Calculated properties

According to r²SCAN+rVV10, TaNbC2 (space group R-3m) has a shear modulus of 227 GPa and a tensile modulus of 555 GPa.

According to r²SCAN+rVV10, non-crystalline Se46Ge40In14 (remark: a learned potential made the glass) has a phonon heat capacity C_v(100 K) in the harmonic approximation of 0.219 J/g·K, a phonon heat capacity C_v(150 K) in the harmonic approximation of 0.259 J/g·K, a phonon heat capacity C_v(200 K) in the harmonic approximation of 0.278 J/g·K, a phonon heat capacity C_v(250 K) in the harmonic approximation of 0.287 J/g·K, a phonon heat capacity C_v(300 K) in the harmonic approximation of 0.293 J/g·K and a phonon heat capacity C_v(400 K) in the harmonic approximation of 0.298 J/g·K.

According to BEEF-vdW, La2RhPt3Ge4 (space group P-4m2) (remark: doubtful) has a density of states within about 0.2 eV of the Fermi energy of 0.614 states/eV per atom.

According to DD-r²SCANH with spin-orbit coupling, Li2LaAlSe4 (space group I-42m) has an E_g^dir − E_g (DD-r2SCANH) of 0.29 eV.

At the HSE06+D3 level, Zn2TeSe (space group R3m) shows a total (electronic + ionic) dielectric constant of 9.3.

At the strained cells' stresses (r²SCAN+rVV10) level, Zn5Te4S (space group Imm2) shows a longitudinal elastic modulus (AMSET input) of 92 GPa.

At the r²SCAN-L level, AgAu (space group Pmma) (1/1 SL) shows a V/N of 17.9 Å³ per atom.

At the r²SCAN+rVV10 level, ZrSnSe4 (space group Cmc21) shows a number of 4d electrons per zirconium atom in filled states of 2.8, a number of 5s electrons per tin atom in filled states of 1.5, a DOS-weighted average of E − E_VBM over occupied Sn 5s states of -6.87 eV, a number of 5p electrons per tin atom in filled states of 2.0, a number of 4p electrons per selenium atom in filled states of 4.4 and a DOS-weighted average of E − E_VBM over occupied Se 4p states of -3.23 eV.

According to r2SCAN, the 119Sn Mössbauer spectrum of BaPtZn2Sn (space group I4mm) has a Sn isomer shift δ (vs. CaSnO3 or SnO2) of 2.04 mm/s, a QS(Sn) of -0.47 mm/s, a tin electric field gradient (V_zz) of 5.64 ×10²¹ V/m² and an electric field gradient asymmetry η at the tin nucleus of 0.00.

According to r²SCAN+rVV10, the WN(0001)/YI3(0001) interface (remark: this method failed a lab check: work of separation) has an ideal work of separation (W_sep) of 0.34 J m⁻².

At the r2SCAN level, VAu2/AlGaN2(10-10) shows an areal energy density of the interface of 1.03 J m⁻².

At the r2SCAN level, La7Ga16HfO36 (space group P1) (remark: the magnetic order is undecided) shows a largest atom-resolved magnetic moment of 0.07 μ_B and a spontaneous magnetization of 0.02 T.